SrAsO₃ in No. 12 / DFT (r2SCAN) / volume of the conventional unit cell: 243.8 Å³ / number of atoms in the cell: 20
MgY2Ag in P4mm / DFT (r2SCAN) / volume of the conventional unit cell: 102.7 Å³ / number of formula units Z: 1
LaCu₂Ga₃ in No. 191 / DFT (r2SCAN) / volume of the conventional unit cell: 103.7 Å³ / number of atoms in the cell: 6
La₂Si₃O₉ in No. 176 / PBE0 / volume of the conventional unit cell (Z = 2): 413.3 Å³ / volume per atom: 14.76 Å³
Zr₃SiO in No. 63 / OFR2 / volume of the conventional unit cell (20 atoms): 324.7 Å³ / volume per atom: 16.24 Å³
MgSnO₂ in No. 40 / r2SCAN+rVV10 / volume of the conventional unit cell: 532.8 Å³ / number of atoms in the cell: 32
RhSn4 in P21/m / DFT (r2SCAN) / volume of the conventional unit cell: 487.6 Å³ / number of formula units Z: 4 / volume per atom: 24.38 Å³
Ho5CdIO12 in P1 / DFT-PBE / volume of the conventional unit cell: 263.1 Å³ / number of formula units Z: 1
SiGe in I-4m2 / PET-OMat-S (machine-learned potential) / volume of the conventional unit cell (4 atoms): 69.58 Å³
CaSr₄Se₃S₂ in No. 8 / DFT-PBEsol / volume of the conventional unit cell: 552.6 Å³ / number of formula units Z: 2
Y₂Pd₂O₇ in No. 227 / DFT (r2SCAN) / volume of the conventional unit cell: 1043 Å³ / number of atoms in the cell: 88
YCu₂GeSi in No. 107 / HSE12s / volume of the conventional unit cell (Z = 2): 163.7 Å³